crystal; space group; functional; spontaneous polarization Ps [μC cm⁻²]; upper limit of the energy barrier to polarisation reversal [meV/atom]; potential-well depth of the polar phase (upper limit) [meV/atom]; upper bound on the theoretical polarization switching field [MV/cm]; E_nonpolar − E_polar [meV/atom]
Zn3BeO4; Pmn21; r2SCAN; 94.7; 136; 136; 35.0; 136
Ag3PdF7; Cm; r2SCAN; 8.9; 24.4; 24.4; 75.4; 24.4